DFT results

r²SCAN predicts that Sr2Zn3(PO4)2(TeO3)2 (space group P21/c) has a volume of 13.6 Å³/atom.
r²SCAN predicts that CaMg2Zn (space group P4/nmm) has a resistivity times mean free path along worst axis of 18.6 ×10⁻¹⁶ Ω m².
r²SCAN predicts that the vanadium chromium ruthenium silicide VCrRuSi (space group F-43m) has a wavelength (dip in reflectance) of 400 nm and a reflectance (dip in reflectance) of 58 %.
r²SCAN gives Cs3 Li1 O7 P2 (space group C222_1) a mean Bader basin volume (Cs) of 34.0 Å³, a mean Bader basin volume (Li) of 3.3 Å³, a mean Bader basin volume (P) of 2.9 Å³ and a mean Bader basin volume (O) of 17.5 Å³.